Simulation summary

amorphous hafnium niobium lanthanum oxide (Nb/(Hf+Nb+La) = 0.17, La/(Hf+Nb+La) = 0.1) was studied in r2SCAN+rVV10 (remark: a learned potential made the glass), where its harmonic heat capacity (100 K) equals 0.129 J/(g K), its harmonic heat capacity (150 K) equals 0.190 J/(g K), its harmonic heat capacity (200 K) equals 0.238 J/(g K), its harmonic heat capacity (250 K) equals 0.273 J/(g K), its harmonic heat capacity (300 K) equals 0.299 J/(g K) and its harmonic heat capacity (400 K) equals 0.333 J/(g K). amorphous Si51B25Zr24 oxynitride with 24% N was studied in r2SCAN+rVV10 (remark: a learned potential made the glass), where its harmonic heat capacity (500 K) equals 0.810 J/(g K) and its harmonic heat capacity (600 K) equals 0.862 J/(g K). Within r2SCAN+rVV10, amorphous hafnium zirconium lutetium aluminum oxide (Zr/(Hf+Zr+Lu+Al) = 0.11, Lu/(Hf+Zr+Lu+Al) = 0.1, Al/(Hf+Zr+Lu+Al) = 0.08) (remark: a learned potential made the glass) is found to have a harmonic heat capacity (500 K) of 0.346 J/(g K) and a harmonic heat capacity (600 K) of 0.358 J/(g K). Within r2SCAN+rVV10, amorphous Si50La31Zr19 oxynitride with 39% N (remark: a learned potential made the glass) is found to have a harmonic heat capacity (500 K) of 0.548 J/(g K) and a harmonic heat capacity (600 K) of 0.574 J/(g K). Within r2SCAN+rVV10, a-ITZO (Zn:Sn:In = 43:37:20) (remark: a learned potential made the glass) is found to have a harmonic heat capacity (100 K) of 0.182 J/(g K), a harmonic heat capacity (150 K) of 0.264 J/(g K), a harmonic heat capacity (200 K) of 0.327 J/(g K), a harmonic heat capacity (250 K) of 0.374 J/(g K), a harmonic heat capacity (300 K) of 0.407 J/(g K) and a harmonic heat capacity (400 K) of 0.448 J/(g K). Within r2SCAN+rVV10, a-AlHfSiON (29.7 at.% Al, 6.6 at.% Hf, 2.7 at.% Si, 56 at.% O and 4.9 at.% N) (remark: a learned potential made the glass) is found to have a harmonic heat capacity (500 K) of 0.692 J/(g K) and a harmonic heat capacity (600 K) of 0.727 J/(g K). NiSi metallic glass (atomic ratio Ni:Si = 80:20) was studied in r2SCAN meta-GGA (remark: a learned potential made the glass; some cells are partly ordered), where its harmonic heat capacity (500 K) equals 0.456 J/(g K) and its harmonic heat capacity (600 K) equals 0.462 J/(g K). amorphous La38Ti33Hf29 oxide was studied in r2SCAN+rVV10 (remark: a learned potential made the glass), where its harmonic heat capacity (500 K) equals 0.423 J/(g K) and its harmonic heat capacity (600 K) equals 0.436 J/(g K). Within r2SCAN+rVV10, a-Si–C–O (64 at.% Si, 29 at.% C and 7 at.% O, density 2.610 g/cm³) (remark: a learned potential made the glass) is found to have a harmonic heat capacity (500 K) of 0.936 J/(g K) and a harmonic heat capacity (600 K) of 0.981 J/(g K). amorphous aluminum magnesium strontium oxide (Mg/(Al+Mg+Sr) = 0.14, Sr/(Al+Mg+Sr) = 0.06) was studied in r2SCAN+rVV10 (remark: a learned potential made the glass), where its harmonic heat capacity (500 K) equals 0.958 J/(g K) and its harmonic heat capacity (600 K) equals 1.01 J/(g K). Within r2SCAN+rVV10, a-SiAlON (22 at.% Si, 15.9 at.% Al, 51 at.% O and 11.2 at.% N) (remark: a learned potential made the glass) is found to have a harmonic heat capacity (500 K) of 0.985 J/(g K) and a harmonic heat capacity (600 K) of 1.05 J/(g K). Within r2SCAN meta-GGA, NiB metallic glass (atomic ratio Ni:B = 70:30) (remark: a learned potential made the glass) is found to have a harmonic heat capacity (100 K) of 0.225 J/(g K), a harmonic heat capacity (150 K) of 0.326 J/(g K), a harmonic heat capacity (200 K) of 0.393 J/(g K), a harmonic heat capacity (250 K) of 0.437 J/(g K), a harmonic heat capacity (300 K) of 0.467 J/(g K) and a harmonic heat capacity (400 K) of 0.504 J/(g K). amorphous In57Zn43 oxide was studied in r2SCAN+rVV10 (remark: a learned potential made the glass), where its harmonic heat capacity (100 K) equals 0.189 J/(g K), its harmonic heat capacity (150 K) equals 0.269 J/(g K), its harmonic heat capacity (200 K) equals 0.329 J/(g K), its harmonic heat capacity (250 K) equals 0.372 J/(g K), its harmonic heat capacity (300 K) equals 0.402 J/(g K) and its harmonic heat capacity (400 K) equals 0.438 J/(g K). Within r2SCAN+rVV10, a-SiYBON (21.5 at.% Si, 16 at.% Y, 2.4 at.% B, 39.1 at.% O and 21 at.% N) (remark: a learned potential made the glass) is found to have a harmonic heat capacity (100 K) of 0.202 J/(g K), a harmonic heat capacity (150 K) of 0.315 J/(g K), a harmonic heat capacity (200 K) of 0.408 J/(g K), a harmonic heat capacity (250 K) of 0.484 J/(g K), a harmonic heat capacity (300 K) of 0.546 J/(g K) and a harmonic heat capacity (400 K) of 0.634 J/(g K). Within r2SCAN+rVV10, amorphous zinc hafnium silicon oxide (Hf/(Zn+Hf+Si) = 0.26, Si/(Zn+Hf+Si) = 0.05) (remark: a learned potential made the glass) is found to have a harmonic heat capacity (500 K) of 0.457 J/(g K) and a harmonic heat capacity (600 K) of 0.470 J/(g K). Within r2SCAN+rVV10, a-Ge–Sb–Te–S (34 at.% Ge, 13 at.% Sb, 23 at.% Te and 30 at.% S) (remark: a learned potential made the glass) is found to have a harmonic heat capacity (500 K) of 0.307 J/(g K) and a harmonic heat capacity (600 K) of 0.309 J/(g K). Within r2SCAN+rVV10, amorphous lead zinc lanthanum tellurium oxide (Pb/(Pb+Zn+La+Te) = 0.29, Zn/(Pb+Zn+La+Te) = 0.17, La/(Pb+Zn+La+Te) = 0.1) (remark: a learned potential made the glass) is found to have a harmonic heat capacity (100 K) of 0.173 J/(g K), a harmonic heat capacity (150 K) of 0.225 J/(g K), a harmonic heat capacity (200 K) of 0.262 J/(g K), a harmonic heat capacity (250 K) of 0.289 J/(g K), a harmonic heat capacity (300 K) of 0.308 J/(g K) and a harmonic heat capacity (400 K) of 0.333 J/(g K). Within r2SCAN+rVV10, a-SiAlON (35.8 at.% Si, 4.9 at.% Al, 20.2 at.% O and 39.2 at.% N) (remark: a learned potential made the glass) is found to have a harmonic heat capacity (100 K) of 0.181 J/(g K), a harmonic heat capacity (150 K) of 0.335 J/(g K), a harmonic heat capacity (200 K) of 0.476 J/(g K), a harmonic heat capacity (250 K) of 0.599 J/(g K), a harmonic heat capacity (300 K) of 0.703 J/(g K) and a harmonic heat capacity (400 K) of 0.859 J/(g K). amorphous zinc aluminum silicon tin oxide (Al/(Zn+Al+Si+Sn) = 0.18, Si/(Zn+Al+Si+Sn) = 0.18, Sn/(Zn+Al+Si+Sn) = 0.07) was studied in r2SCAN+rVV10 (remark: a learned potential made the glass), where its harmonic heat capacity (500 K) equals 0.659 J/(g K) and its harmonic heat capacity (600 K) equals 0.686 J/(g K). Co–Y–Fe–B metallic glass (45 at.% Co, 18 at.% Y, 10 at.% Fe and 27 at.% B) was studied in r2SCAN meta-GGA (remark: a learned potential made the glass), where its harmonic heat capacity (500 K) equals 0.458 J/(g K) and its harmonic heat capacity (600 K) equals 0.467 J/(g K). amorphous tin germanium tungsten oxide (Ge/(Sn+Ge+W) = 0.28, W/(Sn+Ge+W) = 0.2) was studied in r2SCAN+rVV10 (remark: a learned potential made the glass), where its harmonic heat capacity (500 K) equals 0.453 J/(g K) and its harmonic heat capacity (600 K) equals 0.471 J/(g K). Within r2SCAN+rVV10, a-Sb–Se (26 at.% Sb and 74 at.% Se) is found to have a harmonic heat capacity (500 K) of 0.273 J/(g K) and a harmonic heat capacity (600 K) of 0.274 J/(g K). amorphous Al53Hf47 oxynitride with 42% N was studied in r2SCAN+rVV10 (remark: a learned potential made the glass), where its harmonic heat capacity (500 K) equals 0.436 J/(g K) and its harmonic heat capacity (600 K) equals 0.455 J/(g K). amorphous silicon boron aluminum germanium oxide (B/(Si+B+Al+Ge) = 0.29, Al/(Si+B+Al+Ge) = 0.16, Ge/(Si+B+Al+Ge) = 0.08) was studied in r2SCAN+rVV10 (remark: a learned potential made the glass), where its harmonic heat capacity (100 K) equals 0.273 J/(g K), its harmonic heat capacity (150 K) equals 0.419 J/(g K), its harmonic heat capacity (200 K) equals 0.544 J/(g K), its harmonic heat capacity (250 K) equals 0.649 J/(g K), its harmonic heat capacity (300 K) equals 0.739 J/(g K) and its harmonic heat capacity (400 K) equals 0.878 J/(g K). Within r2SCAN+rVV10, amorphous Sb16Te64Se20 (remark: a learned potential made the glass) is found to have a harmonic heat capacity (100 K) of 0.178 J/(g K), a harmonic heat capacity (150 K) of 0.196 J/(g K), a harmonic heat capacity (200 K) of 0.203 J/(g K), a harmonic heat capacity (250 K) of 0.206 J/(g K), a harmonic heat capacity (300 K) of 0.208 J/(g K) and a harmonic heat capacity (400 K) of 0.210 J/(g K). CuHf metallic glass (atomic ratio Cu:Hf = 90:10) was studied in r2SCAN meta-GGA (remark: a learned potential made the glass; some cells are partly ordered), where its harmonic heat capacity (500 K) equals 0.326 J/(g K) and its harmonic heat capacity (600 K) equals 0.328 J/(g K). Within r2SCAN+rVV10, a-Ge–Sb–Se (35 at.% Ge, 35 at.% Sb and 30 at.% Se) (remark: a learned potential made the glass) is found to have a harmonic heat capacity (100 K) of 0.199 J/(g K), a harmonic heat capacity (150 K) of 0.232 J/(g K), a harmonic heat capacity (200 K) of 0.248 J/(g K), a harmonic heat capacity (250 K) of 0.256 J/(g K), a harmonic heat capacity (300 K) of 0.261 J/(g K) and a harmonic heat capacity (400 K) of 0.265 J/(g K). amorphous aluminum boron oxide (Al0.61B0.39O1.5) was studied in r2SCAN+rVV10 (remark: a learned potential made the glass), where its harmonic heat capacity (500 K) equals 1.09 J/(g K) and its harmonic heat capacity (600 K) equals 1.16 J/(g K). Within r2SCAN meta-GGA, Zr–Si metallic glass (68 at.% Zr and 32 at.% Si) (remark: a learned potential made the glass) is found to have a harmonic heat capacity (500 K) of 0.341 J/(g K) and a harmonic heat capacity (600 K) of 0.344 J/(g K). Within r2SCAN+rVV10, a-SiAlCaON (25.8 at.% Si, 9.9 at.% Al, 7.3 at.% Ca, 23.4 at.% O and 33.6 at.% N) (remark: a learned potential made the glass) is found to have a harmonic heat capacity (100 K) of 0.215 J/(g K), a harmonic heat capacity (150 K) of 0.369 J/(g K), a harmonic heat capacity (200 K) of 0.505 J/(g K), a harmonic heat capacity (250 K) of 0.619 J/(g K), a harmonic heat capacity (300 K) of 0.714 J/(g K) and a harmonic heat capacity (400 K) of 0.852 J/(g K). Within r2SCAN+rVV10, a-HfLaON (30.7 at.% Hf, 3.8 at.% La, 62.2 at.% O and 3.3 at.% N) (remark: a learned potential made the glass) is found to have a harmonic heat capacity (500 K) of 0.317 J/(g K) and a harmonic heat capacity (600 K) of 0.327 J/(g K). Within r2SCAN+rVV10, a-Ge–As–Se–S (23 at.% Ge, 7 at.% As, 39 at.% Se and 31 at.% S) (remark: a learned potential made the glass) is found to have a harmonic heat capacity (100 K) of 0.238 J/(g K), a harmonic heat capacity (150 K) of 0.297 J/(g K), a harmonic heat capacity (200 K) of 0.332 J/(g K), a harmonic heat capacity (250 K) of 0.352 J/(g K), a harmonic heat capacity (300 K) of 0.365 J/(g K) and a harmonic heat capacity (400 K) of 0.378 J/(g K).